Calculated properties

crystal	symmetry	method	remark	result
magnesium difluoride	#87	r2SCAN	-	magnetic moment 0.00 μB/formula unit
ScWB4	Cmmm	r2SCAN	-	magnetic moment 0.00 μB/formula unit
Ag3GaI4	#221	r²SCAN+rVV10	-	magnetic moment per formula unit 0.00 μB
BiClF2	#63	r²SCAN+rVV10	-	magnetic moment per formula unit 0.00 μB
chlorine(IV) oxide	#2	r²SCAN+rVV10	-	net magnetic moment 0.00 μB/formula unit
AsSe2Zr2	#166	r²SCAN+rVV10	-	magnetic moment 0.00 μB per formula unit
Cu2FeGaS4	#82	r²SCAN+rVV10	-	net magnetisation per formula unit 0.00 μB
CoO12Sn3Sr5	#8	r2SCAN	another spin order may be lower	net magnetisation per formula unit 3.00 μB